DFT results

cubic LiCl (100)/cubic Lu2O3 (100) by r2SCAN+rVV10 => work per unit area to separate the interface into two free surfaces 0.883 J m⁻², minimum interfacial distance 1.75 Å, interfacial dipole energy -0.706 eV
R-3c AlF3(01-12) on Pnma Ca2Sn(100) by r2SCAN+rVV10 => work per unit area to separate the interface into two free surfaces 0.68 J m⁻², minimum interfacial distance 2.18 Å, interfacial dipole energy 0.98 eV
Pm-3m NbO(110) on Fd-3m HfMo2(110) by r2SCAN+rVV10 => work per unit area to separate the interface into two free surfaces 4.02 J m⁻², minimum interfacial distance 2.14 Å, CPD -1.45 eV
rhombohedral BaTiO3 (11-20)/orthorhombic KCuO2 (110) by r2SCAN+rVV10 => work per unit area to separate the interface into two free surfaces 0.49 J m⁻², minimum interfacial distance 2.49 Å
hexagonal WC (10-10)/orthorhombic InGaN2 (100) [wurtzite (11-20)] by r2SCAN+rVV10 (remark: this method failed a lab check: work of separation) => work per unit area to separate the interface into two free surfaces 2.55 J m⁻²
tetragonal Bi2OS2 (001)/cubic SrO (100) by r2SCAN+rVV10 => work per unit area to separate the interface into two free surfaces 0.415 J m⁻², minimum interfacial distance 3.29 Å, interfacial dipole energy 0.581 eV
orthorhombic V2MoO8 (010)/trigonal La2O2S (0001) by r2SCAN+rVV10 => work per unit area to separate the interface into two free surfaces 1.57 J m⁻², minimum interfacial distance 1.83 Å, interfacial dipole energy 1.60 eV
R-3m GeSb2Te4(0001) on R-3m Bi2Te3(0001) by r2SCAN+rVV10 => work per unit area to separate the interface into two free surfaces 0.329 J m⁻², minimum interfacial distance 3.88 Å